First-principles data

When Cs2CdCrS4 in Fddd is calculated with r²SCAN+rVV10, the unit cell volume is 1981 Å³ and the number of formula units Z is 8.
We ran optPBE-vdW on KZnInCl6 in P312 and found that its unit cell volume is 251.3 Å³ and its number of atoms in the cell is 9.
We ran r2SCAN on Ta8Nb3 in C2/m and found that its unit cell volume is 396.9 Å³ and its number of formula units Z is 2.
When Mg6SiSn2 in Immm is calculated with PET-MAD-S 1.6 (machine-learned potential), the unit cell volume is 433.5 Å³ and the number of formula units Z is 2.
When V7Ag in Im-3m is calculated with PET-OMAD-S (machine-learned potential), the unit cell volume (16 atoms) is 214.2 Å³.
We ran MACE-MPA-0 (machine-learned potential) on Ca2Bi2O5 in P21/c and found that its unit cell volume is 307.2 Å³, its number of formula units Z is 2 and its volume per atom is 17.07 Å³.
When Sr2NiRhSn4 in Amm2 is calculated with r2SCAN, the unit cell volume (Z = 2) is 387.4 Å³.
We ran HSEsol on MnCu2SnTe3Se in Cm and found that its unit cell volume (16 atoms) is 436.7 Å³ and its volume per atom is 27.29 Å³.
When CaSn2Pb in P4/mmm is calculated with PBE, the unit cell volume (4 atoms) is 113.7 Å³.
When NiCdF6 in R-3 is calculated with PET-OMat-S (machine-learned potential), the unit cell volume (hexagonal axes) is 317.2 Å³ and the number of formula units Z is 3.
We ran MS-B86bl on CuAl6Si2 in P-62m and found that its unit cell volume is 142.0 Å³, its number of formula units Z is 1 and its volume per atom is 15.78 Å³.
When TiVIn2 in P4/mmm is calculated with r2SCAN, the unit cell volume is 75.28 Å³, the number of formula units Z is 1 and the volume per atom is 18.82 Å³.
When HfO2 in C2/m is calculated with r2SCAN, the unit cell volume (24 atoms) is 343.6 Å³.
When PtMo2Te3Se3 in R3 is calculated with r²SCAN+rVV10, the unit cell volume (hexagonal axes, 27 atoms) is 644.1 Å³ and the volume per atom is 23.85 Å³.
We ran BEEF-vdW on B2 PdAl in Pm-3m and found that its unit cell volume (2 atoms) is 29.46 Å³.
We ran r²SCAN+rVV10 on Sc3InGaN5 in R3m and found that its unit cell volume (hexagonal axes) is 334.5 Å³ and its number of atoms in the cell is 30.